Q: What does r2SCAN+rVV10 with HSE06 band edges give for Cu(111) on TiO2(101) (rutile structure)?
A: The E$_{c}$ − E$_{F}$ at the interface is 0.48 eV.

Q: What does r2SCAN+rVV10 with HSE06 band edges give for Fm-3m Al(111) on Pmc21 AlGaN2(110) [wurtzite (10-10)], fit 2 (remark: this method failed a lab check: a barrier's change between two metals on one substrate)?
A: The E$_{c}$ − E$_{F}$ at the interface is 1.63 eV and the E$_{F}$ − E$_{v}$ at the interface is 2.76 eV.

Q: What does r2SCAN+rVV10 with HSE06 band edges give for the hexagonal WC(10$\bar{1}$0)/tetragonal InGaSb$_{2}$(001) [zincblende (100)] interface (remark: this method failed a lab check: a barrier's change between two metals on one substrate)?
A: The E$_{c}$ − E$_{F}$ at the interface is 0.199 eV and the E$_{F}$ − E$_{v}$ at the interface is -0.0862 eV.

Q: What does r2SCAN+rVV10 with HSE06 band edges give for the rock-salt TbTe(100)/tetragonal AlGaAs$_{2}$(100) [zincblende (110)] interface (remark: this method failed a lab check: a barrier's change between two metals on one substrate; 4f levels left out)?
A: The E$_{c}$ − E$_{F}$ at the interface is 1.01 eV and the E$_{F}$ − E$_{v}$ at the interface is 0.738 eV.

Q: What does r2SCAN with HSE06 band edges give for the Si(111)/Ti$_{5}$Si$_{3}$ interface, with Ge segregated at the interface (remark: this method failed its lab check)?
A: The E$_{c}$ − E$_{F}$ at the interface is 0.34 eV and the E$_{F}$ − E$_{v}$ at the interface is 0.78 eV.

Task: estimate the r2SCAN+rVV10 with HSE06 band edges result for Ir(111)/rhombohedral trifluoride-structured AlF$_{3}$(01$\bar{1}$2).
Answer: E$_{c}$ − E$_{F}$ at the interface 2.46 eV

Q: What does r2SCAN with hybrid band edges give for an a-Pr$_{0.9}$Sr$_{0.1}$O$_{1.45}$ gate dielectric on GaN (remark: a learned potential made the glass; this method failed a lab check: barrier for electrons; 4f levels left out)?
A: The conduction band offset (insulator relative to the semiconductor) is 1.707 eV.

Q: What does r2SCAN with HSE06 band edges give for the Si(110)/TaSi$_{2}$ interface, with Pt segregated at the interface (remark: this method failed its lab check)?
A: The E$_{c}$ − E$_{F}$ at the interface is 0.64 eV and the E$_{F}$ − E$_{v}$ at the interface is 0.48 eV.

Q: What does r2SCAN with HSE06 band edges give for the GaSb(001)/LaZn$_{4}$ interface (remark: this method failed its lab check)?
A: The E$_{c}$ − E$_{F}$ at the interface is 0.12 eV and the E$_{F}$ − E$_{v}$ at the interface is 0.42 eV.

Q: What does r2SCAN+rVV10 with HSE06 band edges give for TiN(001)/antifluorite-structured Li$_{2}$O(111)?
A: The E$_{c}$ − E$_{F}$ at the interface is 3.15 eV.

Task: estimate the r2SCAN with HSE06 band edges result for Sc2Pt on 3C-SiC(001) (remark: this method failed its lab check).
Answer: E$_{c}$ − E$_{F}$ at the interface 0.26 eV and E$_{F}$ − E$_{v}$ at the interface 1.96 eV

Q: What does r2SCAN+rVV10 with HSE06 band edges give for the hexagonal Zn(0001)/orthorhombic Ag$_{3}$AsS$_{4}$(010) interface (remark: this method failed a lab check: a barrier's change between two metals on one substrate)?
A: The E$_{c}$ − E$_{F}$ at the interface is 0.457 eV and the E$_{F}$ − E$_{v}$ at the interface is 1.13 eV.

Task: estimate the r2SCAN with HSE06 band edges result for the β-Ga$_{2}$O$_{3}$(001)/V interface (remark: this method failed its lab check).
Answer: E$_{c}$ − E$_{F}$ at the interface 0.01 eV and E$_{F}$ − E$_{v}$ at the interface 4.18 eV

Q: What does r2SCAN with HSE06 band edges give for the α-Ga$_{2}$O$_{3}$(11$\bar{2}$0)/Nb interface (remark: this method failed its lab check)?
A: The E$_{c}$ − E$_{F}$ at the interface is 0.35 eV and the E$_{F}$ − E$_{v}$ at the interface is 4.28 eV.

Q: What does r2SCAN+rVV10 with HSE06 band edges give for Pnma TiSi(210) on P21/c TaON(100) (remark: this method failed a lab check: a barrier's change between two metals on one substrate)?
A: The E$_{c}$ − E$_{F}$ at the interface is 0.342 eV and the E$_{F}$ − E$_{v}$ at the interface is 2.73 eV.

Q: What does r2SCAN+rVV10 with HSE06 band edges give for Fm-3m Rh(110) on Pnnm InS(010), fit 4 (remark: this method failed a lab check: a barrier's change between two metals on one substrate)?
A: The E$_{c}$ − E$_{F}$ at the interface is 1.22 eV and the E$_{F}$ − E$_{v}$ at the interface is 0.667 eV.

Task: estimate the r2SCAN+rVV10 with HSE06 band edges result for the cubic HfN(100)/orthorhombic LaAsTe(001) interface (remark: this method failed a lab check: a barrier's change between two metals on one substrate).
Answer: E$_{c}$ − E$_{F}$ at the interface -0.0221 eV and E$_{F}$ − E$_{v}$ at the interface 0.477 eV

Q: What does r2SCAN+rVV10 with HSE06 band edges give for the hcp Os(0001)/cubic Ge(111) interface, coincidence cell 2 (remark: this method failed a lab check: a barrier's change between two metals on one substrate)?
A: The E$_{c}$ − E$_{F}$ at the interface is 0.769 eV and the E$_{F}$ − E$_{v}$ at the interface is -0.0981 eV.
When Os on Ge is measured, the Schottky barrier for electrons is 0.4 eV (300 K, n-type).

Q: What does r2SCAN with HSE06 band edges give for the InAs(110)/V interface (remark: this method failed a lab check: a barrier's change between two contacts on one III–V crystal; this method failed a lab check: a barrier's change between two nitrides or other such compounds on Si or Ge)?
A: The E$_{c}$ − E$_{F}$ at the interface is -0.371 eV and the E$_{F}$ − E$_{v}$ at the interface is 0.620 eV.

Task: estimate the r2SCAN with HSE06 band edges result for the 6H-SiC(000$\bar{1}$)/LaNi$_{3}$ interface (remark: this method failed its lab check).
Answer: E$_{c}$ − E$_{F}$ at the interface 1.55 eV and E$_{F}$ − E$_{v}$ at the interface 1.36 eV

Task: estimate the r2SCAN+rVV10 with HSE06 band edges result for the orthorhombic NiGe(001)/rhombohedral KNdS$_{2}$(10$\bar{1}$4) interface (remark: this method failed a lab check: a barrier's change between two metals on one substrate; 4f levels left out).
Answer: E$_{c}$ − E$_{F}$ at the interface 0.724 eV and E$_{F}$ − E$_{v}$ at the interface 2.35 eV

Q: What does r2SCAN+rVV10 with HSE06 band edges give for the orthorhombic V$_{3}$B$_{4}$(001)/monoclinic As$_{2}$Se$_{3}$(010) interface (remark: this method failed a lab check: a barrier's change between two metals on one substrate)?
A: The E$_{c}$ − E$_{F}$ at the interface is 1.15 eV and the E$_{F}$ − E$_{v}$ at the interface is 0.81 eV.

Q: What does r2SCAN+rVV10 with HSE06 band edges give for the cubic CoAl(110)/trigonal Li$_{2}$ZrF$_{6}$(10$\bar{1}$0) interface (remark: this method failed a lab check: a barrier's change between two metals on one substrate)?
A: The E$_{c}$ − E$_{F}$ at the interface is 2.90 eV and the E$_{F}$ − E$_{v}$ at the interface is 6.08 eV.

Q: What does r2SCAN+rVV10 with HSE06 band edges give for the cubic NiAl(110)/tetragonal SnO$_{2}$(100) interface (remark: this method failed a lab check: a barrier's change between two metals on one substrate)?
A: The E$_{c}$ − E$_{F}$ at the interface is -0.60 eV and the E$_{F}$ − E$_{v}$ at the interface is 3.46 eV.

Task: estimate the r2SCAN+rVV10 with HSE06 band edges result for I4/mmm SrGa4(112) on C2/m Al2O3(100) (remark: this method failed a lab check: a barrier's change between two metals on one substrate).
Answer: E$_{c}$ − E$_{F}$ at the interface 1.85 eV and E$_{F}$ − E$_{v}$ at the interface 4.78 eV